Simulation summary

| formula | symmetry | functional | theoretical bandgap energy [eV] |
|---|---|---|---|
| trigonal HgO<sub>8</sub>SrTc<sub>2</sub> | P-3m1, #164 | hybrid DFT (HSE06) | 2.37 |